Formula	Space group	Theory	Result
Sr₈Al₁₂O₂₁Te₂	Pm	an independent-particle absorption spectrum (r2SCAN, shifted to HSE06's gap)	birefringence Δn at 589 nm 0.062; refractive index at 589 nm 1.88; computed absorption onset relative to the band gap 0.00 eV
ScAlN₂	P4̄m2	GGA-PBE	V/N 13 Å³/atom